formula, space group, case, method, result
V3Si0.5Sb0.5, #223, randomly mixed alloy, DFT-r2SCAN, mean nearest-neighbour V–Si distance 2.63 Å; mean nearest-neighbour V–Sb distance 2.73 Å
Pd0.492Al0.508, #225, randomly mixed alloy, DFT-r2SCAN, average first-neighbour Pd–Pd interatomic distance 2.88 Å; mean nearest-neighbour Pd–Al distance 2.67 Å; average first-neighbour Al–Al interatomic distance 2.85 Å
Bi1.8Sb0.2Te3, #166, randomly mixed alloy, r2SCAN+rVV10, mean nearest-neighbour Bi–Te distance 3.16 Å; mean nearest-neighbour Sb–Te distance 3.10 Å
InP0.933N0.067, #186, randomly mixed alloy, r2SCAN+rVV10, mean nearest-neighbour In–P distance 2.54 Å; mean nearest-neighbour In–N distance 2.24 Å
MgSi0.75Ge0.25N2, Pna21, random alloy, DFT-r2SCAN, mean nearest-neighbour Si–N distance 1.75 Å; mean nearest-neighbour Ge–N distance 1.85 Å
CuGaTeSe, #122, randomly mixed alloy, r2SCAN+rVV10, mean nearest-neighbour Cu–Te distance 2.54 Å; mean nearest-neighbour Cu–Se distance 2.42 Å; mean nearest-neighbour Ga–Te distance 2.61 Å; mean nearest-neighbour Ga–Se distance 2.46 Å
CaNi0.5Fe0.5Si2O6, #15, randomly mixed alloy, r2SCAN+U, mean nearest-neighbour Ni–O distance 2.08 Å; mean nearest-neighbour Fe–O distance 2.13 Å
GdAl0.875Ga0.125O3, #62, randomly mixed alloy, DFT-r2SCAN, mean nearest-neighbour Al–O distance 1.91 Å; mean nearest-neighbour Ga–O distance 1.96 Å
CdTe0.371Se0.629, #216, randomly mixed alloy, r2SCAN+rVV10, mean nearest-neighbour Cd–Te distance 2.80 Å; mean nearest-neighbour Cd–Se distance 2.65 Å
MnPt0.75Rh0.25, #123, randomly mixed alloy, DFT-r2SCAN, mean nearest-neighbour Mn–Pt distance 2.71 Å; mean nearest-neighbour Mn–Rh distance 2.69 Å; average first-neighbour Pt–Pt interatomic distance 2.82 Å; mean nearest-neighbour Pt–Rh distance 2.81 Å; average first-neighbour Rh–Rh interatomic distance 2.80 Å
Zr5Ag0.214Al0.786Sb3, P63/mcm, random alloy, DFT-r2SCAN, mean nearest-neighbour Zr–Ag distance 2.83 Å; mean nearest-neighbour Zr–Al distance 2.77 Å; average first-neighbour Ag–Ag interatomic distance 3.01 Å; mean nearest-neighbour Ag–Al distance 2.89 Å; average first-neighbour Al–Al interatomic distance 2.94 Å
Nb3Se3S, #176, randomly mixed alloy, DFT-r2SCAN, mean nearest-neighbour Nb–Se distance 2.66 Å; mean nearest-neighbour Nb–S distance 2.57 Å
Ni0.25Mg0.75TiO3, #148, randomly mixed alloy, r2SCAN+U, mean nearest-neighbour Ni–O distance 2.09 Å; mean nearest-neighbour Mg–O distance 2.10 Å
Nb0.75Mo0.25Pt, #51, randomly mixed alloy, DFT-r2SCAN, average first-neighbour Nb–Nb interatomic distance 2.86 Å; mean nearest-neighbour Nb–Mo distance 2.79 Å; mean nearest-neighbour Nb–Pt distance 2.83 Å; average first-neighbour Mo–Mo interatomic distance 2.76 Å; mean nearest-neighbour Mo–Pt distance 2.82 Å
GdYWO6, #19, randomly mixed alloy, DFT-r2SCAN, mean nearest-neighbour Gd–O distance 2.36 Å; mean nearest-neighbour Y–O distance 2.34 Å
Sr3VTiO7, #139, randomly mixed alloy, r2SCAN+U, mean nearest-neighbour V–O distance 1.94 Å; mean nearest-neighbour Ti–O distance 1.96 Å